Computed values

Task: estimate the Boltzmann equation in PBEsol result for AgIn3P2Te2 (space group No. 115) (temperature: 300) (remark: without scattering by electrons).
Answer: PBEsol-BTE ⟨κ_lat⟩ at room temperature 2.79 W/(m·K), smallest eigenvalue of κ_lat (PBEsol, phonon BTE, T = 300 K) 1.63 W/(m·K) and lattice thermal conductivity anisotropy κ_max/κ_min at room temperature (PBEsol, BTE) 2.06